At the r2SCAN+U level, Ga2MoO6 [P-1] shows an enthalpy of formation of -2.02 eV/atom.